Computed values

Crystal & Space group & Method & Calculated band-gap energy [eV] \\
\hline
Rb2KMoF6 & No. 225 & HSE06 & 3.82 \\